First-principles data

| formula | symmetry | theory | result |
|---|---|---|---|
| monoclinic Na2SrP2S6·8H2O | C2/c | r2SCAN+rVV10 | nearest neighbours (H–O) 0.98 Å; nearest neighbours (P–S) 2.01 Å; nearest neighbours (Na–O) 2.32 Å; nearest neighbours (Sr–O) 2.57 Å |
| tetragonal TaRh4Zn3 | P4/mmm | DFT (r2SCAN) | states at Fermi level with spin-orbit coupling 0.20 per eV per atom; cohesive energy with spin-orbit coupling 4.76 eV/atom |